[HSE06 + SOC] Ca₄V₂O₉ [P-3c1], p-type conduction (remark: The holes are so heavy that they may hop rather than move in bands, which the calculation assumes): max. power factor/τ (T = 300 K) = 5.8 ×10¹⁰ W/(m K² s), max. power factor/τ (T = 600 K) = 5.7 ×10¹⁰ W/(m K² s), max. power factor/τ (T = 900 K) = 5.7 ×10¹⁰ W/(m K² s)